Computed values

When SnSi3Ge4 [P-43m, cubic] is calculated with GFN1-xTB (tight binding), the unit-cell volume (8 atoms) is 192.6 Å³. When NbMoSe4 [Cm, monoclinic] is calculated with GFN1-xTB (tight binding) (remark: doubtful: it relaxed to a cell whose proportions differ from the given one's by over 8%), the unit-cell volume (12 atoms) is 223.1 Å³ and the volume per atom is 18.59 Å³. We ran DFT-LDA on Ba3Sr [Pmm2] and found that its volume of the unit cell is 210.0 Å³, its number of atoms in the cell is 4 and its volume per atom is 52.50 Å³. When LiC2N2Br [C2/m, monoclinic] is calculated with PET-MAD-S 1.6 (machine-learned potential), the cell volume V is 213.4 Å³ and the number of atoms in the cell is 12. We ran r2SCAN meta-GGA on Ga3AsS3 [Pc] and found that its unit cell volume (14 atoms) is 315.8 Å³. We ran r2SCAN meta-GGA on Cr2Ni9Ge [P4/mmm, tetragonal] and found that its cell volume V (12 atoms) is 131.9 Å³ and its volume per atom is 10.99 Å³. When UOCl2 [Pbam, orthorhombic] is calculated with r2SCAN+U, the cell volume is 1108 Å³ and the number of atoms in the cell is 48. We ran DFT-LDA on Nb2MoRu4Ag [P4/mmm] and found that its unit cell volume is 118.1 Å³, its number of formula units Z is 1 and its volume per atom is 14.77 Å³.